Computed values

- VRu₂Zn (Cmcm, #63): r2SCAN meta-GGA reflectance at 450 nm 67 %, reflectance at 550 nm 65 %, reflectance at 633 nm 65 %, reflectance at 650 nm 64 %
- LaSc₃Al₈ (R3m, #160): r2SCAN meta-GGA reflectance at 450 nm 55 %, reflectance at 550 nm 62 %, reflectance at 633 nm 63 %, reflectance at 650 nm 63 %
- Ti2CrIr2AuAl2 (P-4m2): r2SCAN meta-GGA reflectance at 450 nm 47 %, reflectance at 550 nm 50 %, reflectance at 633 nm 50 %, reflectance at 650 nm 49 %
- Sr₂Ag₁₂Al₅ (R-3m, #166): r2SCAN meta-GGA reflectance at 450 nm 64 %, reflectance at 550 nm 71 %, reflectance at 633 nm 76 %, reflectance at 650 nm 76 %
- DyRuB₂ (Pnma, #62): r2SCAN meta-GGA reflectance at 450 nm 42 %, reflectance at 550 nm 52 %, reflectance at 633 nm 52 %, reflectance at 650 nm 51 %
- Ba₂PtGa₅ (Cmcm, #63): r2SCAN meta-GGA reflectance at 450 nm 53 %, reflectance at 550 nm 51 %, reflectance at 633 nm 54 %, reflectance at 650 nm 55 %
- TaCoSi (Pnma, #62): r2SCAN meta-GGA reflectance at 450 nm 50 %, reflectance at 550 nm 52 %, reflectance at 633 nm 52 %, reflectance at 650 nm 52 %
- Rh₆Zn₅Sn (Cmmm, #65): r2SCAN meta-GGA reflectance at 450 nm 51 %, reflectance at 550 nm 51 %, reflectance at 633 nm 50 %, reflectance at 650 nm 50 %